Calculated properties

| Compound | Space group | Method | Result |
|---|---|---|---|
| germanium carbide (GeC) | P-6m2 | PBEsol+D3(BJ) | unit-cell volume (2 atoms) 21.71 Å³ |
| RbSiNH4F14 | I-4 | r2SCAN | cell volume V (Z = 2) 520.8 Å³; volume per atom 12.40 Å³ |
| TiTaCo4Pt2 | Pmm2 | PET-OMat-S (machine-learned potential) | volume of the unit cell (Z = 1) 105.3 Å³ |
| Hg3SSe2 | Cc | optB88-vdW | unit cell volume 699.5 Å³; number of formula units Z 4 |
| MoNi3Cu4 | P-4m2 | PBEsol | cell volume V 91.80 Å³; number of formula units Z 1; volume per atom 11.47 Å³ |
| Mg2ScSn | P4/mmm | PET-OMAD-S (machine-learned potential) | unit-cell volume 84.44 Å³; number of formula units Z 1 |
| K2BeO2 | P21/c | r2SCAN+rVV10 | unit cell volume (20 atoms) 310.6 Å³; volume per atom 15.53 Å³ |
| SrCoGe | P2_12_12_1 | PBE | conventional cell volume (12 atoms) 266.9 Å³ |
| Li7Co(O2)8 | C2/m | r2SCANh | cell volume V (48 atoms) 418.1 Å³ |
| TiIr2B4 | Immm | r2SCAN | unit cell volume 133.4 Å³; number of formula units Z 2 |
| TiZr2 | P6/mmm | SevenNet-0 (machine-learned potential) | volume of the unit cell 62.32 Å³; number of formula units Z 1; volume per atom 20.77 Å³ |
| W2SSe3 | P-6m2 | GFN1-xTB (tight binding) | volume of the conventional unit cell 220.0 Å³; number of formula units Z 2; volume per atom 18.33 Å³ |
| vacancy-ordered double perovskite rubidium hexabromopalladate | Fm-3m | r2SCAN+rVV10 | volume of the conventional unit cell (36 atoms) 1095 Å³ |
| LaBiO3 | P2_1/c | MACE-MPA-0 (machine-learned potential) | cell volume (Z = 4) 365.0 Å³; volume per atom 18.25 Å³ |
| Sr2MnZnO2Se2 | Cm | N12 | volume of the conventional unit cell 325.0 Å³; number of formula units Z 2 |
| Ag2AuIn4 | C2/m | vdW-DF3-opt1 | unit cell volume 319.8 Å³; number of atoms in the cell 14 |
| CdZn2Se3 | P3m1 | PBE | cell volume V 153.8 Å³; number of formula units Z 1 |
| Hf3Ir2Cu | P4/mmm | HSE06 | cell volume V 103.7 Å³; number of formula units Z 1; volume per atom 17.29 Å³ |
| Zr3Cu3SiGe2 | P-62m | r2SCAN+D3(BJ) | volume of the conventional unit cell 141.2 Å³; number of atoms in the cell 9 |
| Mo2RuNi | I4/mmm | PBEsol | unit-cell volume (Z = 2) 108.2 Å³ |
| CaPdCd | Pnma | PBEsol | unit cell volume (Z = 4) 260.1 Å³ |
| ordered Ta0.75Nb0.25Mo | P4/mmm | r2SCAN | unit-cell volume (8 atoms) 133.0 Å³ |
| IrGe | Pnma | PBE0 | unit-cell volume 122.9 Å³; number of atoms in the cell 8 |
| sodium nickelate (NaNiO2) | Pna2_1 | HSE06 | unit-cell volume (Z = 4) 209.3 Å³ |